When FeCuSb (P4/nmm, #129) is calculated with r2SCAN meta-GGA, the magnetic moment is 2.6 μB/formula unit.